Crystal, Space group, System, Functional, Electronic specific heat coefficient [mJ/(mol K²)]
V2Ni5Pd, No. 139, -, PBEsol+DMFT, 98.72
C14 TaCo2, No. 194, +1.5% uniaxial strain parallel to [11-20], PBEsol+DMFT, 13.023
TiPdZnAl, No. 216, -, PBEsol+DMFT, 5.020
MoNi2Al, P4/mmm, -, PBEsol+DMFT, 9.996
Ti6O, No. 163, "(0001) biaxial strain, ε∥ = +2%, ε⊥ = 0", PBEsol+DMFT, 13.650
Sc3RhGaAl2Sn2, No. 38, -, PBEsol+DMFT, 6.723
TaWMo2, No. 123, -, PBEsol+DMFT, 4.408
Ti3W, Immm, -, PBEsol+DMFT, 14.280
Co2Ni2Cu3, No. 44, -0.5% uniaxial strain parallel to [001], PBEsol+DMFT, 120.61
Nb2Mn3Al, P63/mmc, -, PBEsol+DMFT, 41.838
Cu2Al5, -, "(101) film, about 8 Å thick, with Co for the outermost Cu", PBEsol+DMFT, 16.758
Ti6Nb3Fe2Co, No. 65, -, PBEsol+DMFT, 35.94
(110)-oriented PtNi4 surface, No. 87, t_film = 8.0 Å, PBEsol+DMFT, 90.80
ordered TaTiGe0.5Si0.5, No. 99, "[110], [001] shear strain component = +2.25%", PBEsol+DMFT, 4.635
HfTiCrIr, No. 139, -, PBEsol+DMFT, 10.088
Ru2CoNi, No. 187, -, PBEsol+DMFT, 19.428